First-principles data

Within SCAN+rVV10, trigonal PdPt3S8 (P-3m1) is found to have an energy of mixing from PdS2 and PtS2 in the P-3m1 structure of 0.796 meV/atom.